DFT results

r2SCAN predicts that Ti12Ga3Al (space group P4/mmm) has a ΔE_hull of 15 meV atom⁻¹, a cohesive energy of the solid of 4.59 eV per atom, a density of states at the Fermi level of 0.87 per eV per atom, a bare linear specific-heat coefficient γb of 32.6 mJ/(mol K²) and a mass per unit volume of 5.17 g cm⁻³.

PBEsol+DMFT predicts that Fe7SnAl4 (space group P-3m1) (on the lattice of Fe7GaAl4) has a γel of 130.7 mJ/(mol K²).